DFT results

Within r2SCAN+rVV10 shifted to the HSE06 gap, InPS4 in C2/m is found to have a theoretical onset above band gap of 0.42 eV, an onset of direct absorption at 10 per μm of 3.39 eV, a direct absorption at 589 nm of 0.00 per μm and an efficiency of an ideal solar cell 0.5 μm thick by direct absorption of 7.3 %.

Within r2SCAN, ordered Mo0.5W0.5N2 in P-6m2 (superlattice with 2/2 periodicity) is found to have a volume of 10 Å³/atom.

Within PBEsol, yttrium tungsten nitride (YWN3) in P21/m is found to have a lowest optical phonon at the zone centre (negative if imaginary) of 75.32 cm⁻¹, a mean electronic relative permittivity of 7.405 and a long-wavelength refractive index (mean over directions) of 2.721.

fluorite ThO2 (-1.5% [111] uniaxial strain) was studied in PET-MAD-S 1.6+D3(BJ) (machine-learned potential), where its energy relative to the unstrained cell equals 1.544 meV/atom and its uniaxial stress, positive in tension equals -2.255 GPa.

silver phosphide (AgP10) in P-1 was studied in r2SCAN+rVV10, where its elastic constant (C45) equals -2.0 GPa, its elastic constant (C46) equals 1.6 GPa and its elastic constant (C56) equals 1.9 GPa.

Within r2SCAN+rVV10, InSnSb in Cm is found to have a unscreened plasma energy of free electrons of 6.36 eV, a least unscreened plasma energy over polarisations of 4.55 eV, a lowest plasmon of 13.44 eV, a plasmonic quality −ε1/ε2 at 633 nm of 0.76, a sunlight absorbed by an opaque piece of 22 % and a daylight through a 10 nm film of 12 %.

LaZn2Sn2 intermetallic in I4/mmm was studied in r2SCAN, where its unscreened plasma energy of free electrons equals 4.94 eV, its least unscreened plasma energy over polarisations equals 4.18 eV, its lowest plasmon equals 12.56 eV, its plasmonic quality −ε1/ε2 at 633 nm equals 0.02, its sunlight absorbed by an opaque piece equals 39 % and its daylight through a 10 nm film equals 19 %.

Within PBEsol, TaPt3Zn2 intermetallic in P4/mmm (with the lattice vectors of VPt3Zn2) is found to have a lowest optical phonon at the zone centre (negative if imaginary) of 67.02 cm⁻¹.